{"formula": "Ti5NbAl6", "sg": "Immm", "case": "(001) surface, 11.9 Å film", "xc": "HSEsol", "electron work function [eV]": 4.1}
{"formula": "ScIrAu2", "sg": "No. 123", "xc": "r²SCAN", "heat of formation [eV per atom]": -0.6}
{"formula": "NaIn3P2Se2", "sg": "No. 115", "xc": "HSE", "lattice parameter a [Å]": 4.188, "cell parameter along the c axis [Å]": 12.84, "mass per unit volume [g/cm^3]": 4.329, "⟨d_NN⟩ [Å]": 2.605}
{"formula": "Ca2ZrO4", "sg": "Pbam", "case": "Cl on O's site, site 4g at 0.23 0.04 0, in the growth that favours it most", "xc": "r²SCAN with HSE06 band edges", "remark": "further charges may be stable", "formation energy at the VBM for charge state +1 [eV]": -2.57, "formation energy at the VBM for charge state 0 [eV]": 2.17}
{"formula": "antiperovskite Er3InN", "xc": "r²SCAN", "Er 5d electron count per atom (filled states)": 1.9, "centre of gravity of the occupied Er 5d states with respect to the Fermi energy [eV]": -2.57, "In 5s electron count per atom (filled states)": 1.1, "centre of gravity of the occupied In 5s states with respect to the Fermi energy [eV]": -6.24, "In 5p electron count per atom (filled states)": 2.6, "centre of gravity of the occupied In 5p states with respect to the Fermi energy [eV]": -2.06}
{"formula": "Hf6CrRu5", "sg": "Immm", "xc": "r²SCAN", "density of states at the Fermi level with spin-orbit coupling [per eV per atom]": 0.39, "cohesive energy including spin-orbit coupling [eV per atom]": 6.54}
{"formula": "C16H22N2O20P4Zn3", "sg": "P-1", "xc": "r²SCAN+rVV10", "layer thickness d (between outermost atomic centres) [Å]": 8.69, "d_interlayer (bulk) [Å]": 7.18, "shortest interatomic distance between layers [Å]": 1.57}
{"formula": "Ag2ZnGa3", "sg": "Pmm2", "xc": "r²SCAN", "Drude plasma frequency [eV]": 7.57, "root-mean-square Fermi velocity [×10⁵ m/s]": 11.0, "figure of merit ρ_0λ [×10⁻¹⁶ Ω m²]": 10.1, "plasma frequency along the direction where it is lowest [eV]": 7.33, "highest plasma frequency ω_p in any direction [eV]": 7.93, "resistivity × MFP along the best axis [×10⁻¹⁶ Ω m²]": 9.84}
{"formula": "Rb2N2F", "sg": "C2/m", "xc": "PET-MAD-S 1.6 (machine-learned potential)", "highest zone-center phonon frequency of the computed cell [cm-1]": 1944}
{"formula": "GdV0.625Ga0.375O3", "sg": "Pnma", "case": "random alloy", "xc": "r²SCAN+U", "atomic volume [Å3/atom]": 11}
{"formula": "C3H6N8O", "sg": "No. 14", "xc": "r²SCAN+rVV10", "energy separation ΔE to the next valence band [eV]": 0.00}
{"formula": "Ca4P6O19", "sg": "No. 2", "xc": "r²SCAN", "atomic volume [Å3/atom]": 13}
{"formula": "MgRu2Sb", "sg": "Fm-3m", "xc": "r²SCAN", "density of states at the Fermi level with spin-orbit coupling [per eV per atom]": 0.36}
{"formula": "hollandite TiO2", "xc": "r²SCAN", "calculated energy gap [eV]": 3.0, "experiment": "TiO2 (phase not stated): band gap 3.0 eV (bulk)"}
{"formula": "SrRuO3", "sg": "No. 8", "xc": "r²SCAN", "remark": "elastically unstable", "mass per unit volume [g/cm^3]": 6.16, "experiment": "SrRuO3 (orthorhombic, Pnma): density 6.484 g/cm³"}
{"formula": "Ca2CuZn2P3", "sg": "No. 194", "xc": "r²SCAN", "optical dielectric constant": 10.3, "ε_0 − ε_∞": 7.36, "refractive index": 3.21, "refractive index anisotropy (Δn)": 0.189, "reflectance R (hν < E_g)": 0.275, "electronic contribution to the polarizability [Å³ per formula unit]": 27.0}
{"formula": "LiCa2NpSe4", "sg": "P2/m", "xc": "r²SCAN+rVV10", "atomic volume [Å3/atom]": 25}
{"formula": "La2Zn3Al6", "sg": "P-62m", "xc": "r²SCAN", "ρλ product along the least favorable axis [×10⁻¹⁶ Ω m²]": 34.4}
{"formula": "Ag5InSn2", "sg": "I4/mmm", "xc": "r²SCAN", "elastic stiffness C11 [GPa]": 103, "elastic stiffness C12 [GPa]": 68.9, "elastic stiffness C13 [GPa]": 66.1, "elastic stiffness C33 [GPa]": 103, "elastic stiffness C44 [GPa]": 8.3, "elastic stiffness C66 [GPa]": 20.8}
{"formula": "ScMg2ZrCu2Au2", "sg": "No. 115", "xc": "r²SCAN", "reflectance (λ = 450 nm) [%]": 39, "reflectance (λ = 550 nm) [%]": 48, "reflectance (λ = 633 nm) [%]": 48, "reflectance (λ = 650 nm) [%]": 49}
{"formula": "interface between ZrNi and β-Ga2O3(-201)", "xc": "r²SCAN", "energy per unit interface area [J/m2]": -3.91}
{"formula": "MgZr2Cu2", "sg": "No. 127", "xc": "r²SCAN", "electronic density of states at the Fermi level N(E_F) [per eV per atom]": 0.76}
{"formula": "Pt8PdAl2(001)", "sg": "No. 12", "case": "d_slab = 17.8 Å", "xc": "r²SCAN", "electron work function [eV]": 5.0}
{"formula": "CsTiVBr6", "sg": "C2", "xc": "r²SCAN+U+rVV10", "electron mass parallel to the a-axis [m₀]": 10}